First-principles data

formula  symmetry  functional  remark  result
Mn4NiPd3  I4/mmm, #139  PBEsol  not the ground state  total magnetization per formula unit 17.30 Bohr magnetons
Fe3Ge  Pm-3m, #221  r2SCAN  -  magnetic moment 7.79 μB/formula unit
cubic K2NiFe(CN)6  -  r2SCAN  -  net magnetic moment 2.00 μB/formula unit
CaBe2As2  Pnma, #62  r2SCAN+rVV10  -  total spin moment per formula unit 0.00 μB
Ta4Tc  I4/m, #87  r2SCAN  -  magnetic moment per formula unit 0.00 μB
SrAl3Ge2  P-6m2  r2SCAN  -  net moment 0.00 μB/formula unit
La2CoZnN  P4/mmm, #123  r2SCAN  -  net moment per formula unit 1.64 μB
PuGa  R-3m, #166  r2SCAN+SOC  not the ground state  total spin moment per formula unit 4.22 μB
Rh2Si3Bi  P1, #1  r2SCAN  -  net magnetic moment 0.00 μB/formula unit
1T-Gd2CCl2  P-3m1  HISS  other calculations of this phase find no net moment  total magnetization per formula unit 14.0 Bohr magnetons
MnMo5  Cmmm, #65  r2SCAN+rVV10  not the ground state  magnetic moment 2.50 μB per formula unit
TiTaCd2  P4/mmm, #123  r2SCAN  another spin order may be lower  net moment 1.14 μB/formula unit